Computed values

## Eu3Mg (space group Immm)
r²SCAN results
cell volume V: 298.6 Å³
number of atoms in the cell: 8

## rhombohedral tungsten titanium carbide (WTiC2) (space group R-3m)
r2SCAN+SOC results
conventional cell volume (hexagonal axes): 122.2 Å³
number of atoms in the cell: 12

## cubic zinc scandium nitride (ZnSc7N8) (space group Fm-3m)
r²SCAN results
cell volume V: 720.6 Å³
number of atoms in the cell: 64

## orthorhombic scandium sulfide (ScS) (space group Immm)
GGA-PBEsol results
unit cell volume (Z = 2): 68.39 Å³

## antiperovskite CGaNi3
AM05 results
unit-cell volume: 51.84 Å³
number of atoms in the cell: 5

## orthorhombic Mn-Ru-Zn-Sn compound MnRuZn3Sn2 (space group Pnma)
GGA-PBE results
cell volume (28 atoms): 478.5 Å³
volume per atom: 17.09 Å³

## orthorhombic Cu4GeSi3Zr2 (space group Amm2)
MACE-MPA-0 (machine-learned potential) results
volume of the unit cell: 294.1 Å³
number of formula units Z: 2
volume per atom: 14.71 Å³

## α′-CoFe
EAM (force field) results
cell volume V: 22.74 Å³
number of formula units Z: 1

## Tl3TaSe4 (space group I-43m)
PET-OMat-S (machine-learned potential) results
volume of the unit cell: 526.4 Å³
number of formula units Z: 2

## monoclinic lithium manganese vanadium fluoride (LiMnVF7) (space group Cc)
r2SCAN+U results
cell volume (40 atoms): 562.4 Å³

## triclinic sodium silver fluoride (Na2Ag3F8) (space group P-1)
r²SCAN results
cell volume V: 199.0 Å³
number of formula units Z: 1
volume per atom: 15.31 Å³

## TiNb2Ge6 (space group C222)
GGA-PBEsol results
volume of the unit cell (Z = 2): 282.9 Å³
volume per atom: 15.72 Å³

## hexagonal barium silver tin arsenide (Ba2Ag2SnAs) (space group P-6m2)
r²SCAN results
volume of the unit cell (Z = 1): 182.9 Å³

## tetragonal Ni-Cu-Ga compound NiCuGa4 (space group P4/mmm)
r²SCAN results
cell volume: 91.92 Å³
number of formula units Z: 1

## orthorhombic F3ORbV (space group Pbam)
r2SCAN+U results
unit cell volume: 385.0 Å³
number of formula units Z: 4

## CaSn2Se3 (space group P-3m1)
WC results
volume of the unit cell: 158.6 Å³
number of atoms in the cell: 6

## tetragonal calcium beryllium selenide (CaBeSe2) (space group I-42d)
HSE06 results
unit cell volume: 354.4 Å³
number of formula units Z: 4

## rhombohedral AsBr6K2Tl (space group R3)
MS-PBEl results
cell volume V (hexagonal axes, 30 atoms): 1163 Å³
volume per atom: 38.77 Å³

## tetragonal H2I4KTl (space group I422)
HSE06 results
cell volume (Z = 2): 567.5 Å³

## tetragonal Mg-Sc-Ag compound Mg2Sc3Ag (space group P4/mmm)
r²SCAN results
unit-cell volume (6 atoms): 132.2 Å³
volume per atom: 22.04 Å³

## CdCu2SnTe3Se (space group Cm)
vdW-DF-cx results
unit cell volume (Z = 2): 458.2 Å³

## hexagonal scandium iron phosphide (ScFeP) (space group P-62m)
r²SCAN results
volume of the unit cell: 127.3 Å³
number of formula units Z: 3

## tetragonal Ta-Rh-Ga compound TaRh2Ga (space group P4/mmm)
SOGGA results
unit cell volume (Z = 1): 57.02 Å³

## orthorhombic titanium niobium nitride (Ti2NbN3) (space group Immm)
PET-MAD-S 1.6 (machine-learned potential) results
volume of the conventional unit cell (12 atoms): 119.1 Å³